Simulation summary

LaHfZn17 in R3m by r²SCAN → distance to the convex hull 40 meV per atom, E_coh per atom 2.06 eV per atom, N(EF) 0.18 per eV per atom, γ_bare 8.2 mJ/(mol K²), ρ 8.11 g/cc, formation energy with SOC -0.199 eV per atom
YbGa2 in P6/mmm by r²SCAN → distance to the convex hull 37 meV per atom, E_coh per atom 3.20 eV per atom, N(EF) 0.67 per eV per atom, γ_bare 4.74 mJ/(mol K²), ρ 8.47 g/cc, formation energy with SOC -0.640 eV per atom